Calculated properties

SrBi2B4O10 (P-1) by r2SCAN shifted to the HSE06 gap + SOC → photon energy hν at the 1 per micron onset of direct absorption 4.39 eV, calculated absorption onset relative to the band gap 0.02 eV, photon energy hν at the 10 per micron onset of direct absorption 4.45 eV, direct-transition absorption coefficient α(589 nm) 0.00 per μm, theoretical maximum power conversion efficiency of a 0.5 μm thick solar cell from direct absorption 0.0 %
Li₂CaAt₄ (C2/m) by r2SCAN+rVV10 → E_above_hull 26 meV/atom, crystallographic density D_x 5.93 g/cm3, formation energy per atom including spin-orbit coupling -1.177 eV per atom
vertical ZrSe₂/HgI₂ heterostructure of monolayers by r2SCAN+rVV10 with HSE06 band edges → CBO (ZrSe₂ relative to HgI₂) -1.02 eV
ErAgAs2 (P4/nmm) by r2SCAN+rVV10 → crystallographic density D_x 8.94 g/cm3, energy relative to competing phases 40 meV/atom, DOS at the Fermi level 0.19 per eV per atom
C₁₀Br₂₂ (P-1) by HSE06+D3(BJ) → polycrystalline Poisson's ratio ν (Hill average) 0.299
In₂CdTe₂ (P2₁/m) by PET-OMat-S (machine-learned potential) → ΔE_f -0.19 eV per atom
gamma-CaSO₄ (P6₄22) by hybrid DFT (HSE06) → calculated energy band gap 7.60 eV
ZrTi₄In₃ (P4/mmm) by DFT (r2SCAN) (remark: metallic, and in good metals electrons carry most of the heat) → B/G ratio 2.17, longitudinal sound velocity 4.86 km s⁻¹, transverse acoustic velocity 2.60 km s⁻¹, average sound speed v_avg 2.90 km s⁻¹, Θ_D 320 K, minimum lattice thermal conductivity 0.77 W/m-K
La₅Y₃O₁₂ (I2₁2₁2₁) by DFT (r2SCAN) → highest linear electro-optical (Pockels) coefficient 0.45 pm/V, largest product of the cubed refractive index and the Pockels coefficient 3.47 pm/V, maximum n³r/ε with ε along the applied field 0.22 pm/V
MnFeNi₄Si₂ (P4/mmm) by MACE-MPA-0 (machine-learned potential) → compression modulus 183 GPa
Hf2ZrNi (P4/mmm) by PET-OMat-S (machine-learned potential) → compression modulus 115 GPa
CaIr(BO₃)₂ (R-3), at 600 K by DFT (r2SCAN) → median mean free path of heat carriers 20 nm, median group speed of heat-conducting phonon modes 3.2 km s⁻¹, κ-weighted median phonon relaxation time 5.1 ps
FrCrSe2 (R3m), (11-20) surface, 3.9 Å film by revTPSS → E_vac − E_F 3.10 eV
Mg4Pd3In (P4/mmm) by DFT-PBEsol → frequency of the lowest Γ-point optical mode (negative values denote imaginary frequencies) 67.91 cm-1
MgCd7Te8 (F-43m), F on Te's site, site 16e at 0.12 0.12 0.12 by hybrid DFT (HSE06) → (+/-) level relative to the valence band maximum 1.46 eV, (+/-) level's depth below the conduction band minimum 0.30 eV
α-Cr₂O₃ by hybrid DFT (HSE06) → high-frequency relative permittivity 5.23, refractive index 2.29, Δn 0.042, normal-incidence reflectance below the band gap 0.153, high-frequency polarizability α_∞ 6.78 Å³ per formula unit [measured: electronic permittivity 6.5 (square of refractive index), refractive index 2.551 (at 589 nm, 298 K)]